Crystal; Symmetry; Functional; Result
CGeSi4; P3m1; HSE06 hybrid DFT; "cell volume 206.1 Å³; number of formula units Z 2; volume per atom 17.17 Å³"
InRhZr2; P4/mmm, #123; r2SCAN meta-GGA; "unit cell volume 79.28 Å³; number of formula units Z 1"
Al2CsKSi2; P4mm, #99; MACE-MPA-0 (machine-learned potential); "unit cell volume 169.9 Å³; number of atoms in the cell 6; volume per atom 28.31 Å³"
MgP2O6; C2/c; r2SCAN+rVV10; volume of the conventional unit cell (72 atoms) 832.3 Å³
GaKOS; Pmm2, #25; r2SCAN meta-GGA; cell volume V (Z = 1) 81.86 Å³
ordered Mg0.5Hg0.5Se; P-4m2, #115; r2SCAN+rVV10; "volume of the conventional unit cell 109.8 Å³; number of atoms in the cell 4"
gallium(II) sulfide (GaS); R-3m, #166; rev-vdW-DF2; "unit cell volume (hexagonal axes) 263.3 Å³; number of formula units Z 6; volume per atom 21.94 Å³"
B2 YMg; Pm-3m; r2SCAN+rVV10; unit cell volume (2 atoms) 55.00 Å³
CuRh4Ta2Ti3; P4mm, #99; DFT (PBEsol); "conventional cell volume 146.8 Å³; number of formula units Z 1"
Ca2In3; Fdd2; r2SCAN meta-GGA; unit cell volume (Z = 8) 1133 Å³
Fe3Sb; Pm-3m, #221; DFT (PBE); "volume of the unit cell (4 atoms) 57.50 Å³; volume per atom 14.37 Å³"
Ca4CeN8Pu3; R-3m, #166; r2SCAN meta-GGA; unit cell volume (hexagonal axes, Z = 3) 732.0 Å³
AgH4Na3O4; Cm, #8; DFT (PBEsol); "volume of the conventional unit cell (Z = 2) 248.7 Å³; volume per atom 10.36 Å³"
B20Ga3Ti13; P-6m2, #187; r2SCAN meta-GGA; cell volume V (36 atoms) 356.0 Å³
Pb5S3Te3Zn; P3m1, #156; DFT (PBEsol); cell volume (Z = 1) 331.9 Å³
SrAgZn11; C2/m; r2SCAN meta-GGA; "volume of the unit cell 423.0 Å³; number of atoms in the cell 26"
NiRh2; C2/m, #12; r2SCAN meta-GGA; "unit cell volume (Z = 4) 155.0 Å³; volume per atom 12.92 Å³"
rock-salt rubidium fluoride; -; HSE06+D3; "conventional cell volume 173.3 Å³; number of formula units Z 4"
CaLa3Mg2; P4/mmm, #123; r2SCAN meta-GGA; "unit cell volume 206.8 Å³; number of atoms in the cell 6"
Ba4GaN3O; Pbca, #61; r2SCAN meta-GGA; volume of the conventional unit cell (72 atoms) 1531 Å³
O4VW; P2/m, #10; DFT (PBE); "volume of the unit cell 64.78 Å³; number of atoms in the cell 6; volume per atom 10.80 Å³"
SbSe2; R-3m, #166; r2SCAN+D3(BJ); cell volume V (hexagonal axes, 18 atoms) 480.1 Å³
MgO6Zn5; P31m, #157; DFT (PBE); "unit cell volume 148.4 Å³; number of atoms in the cell 12"
GeTiY; P4/nmm, #129; DFT (PBEsol); "unit cell volume 122.0 Å³; number of atoms in the cell 6"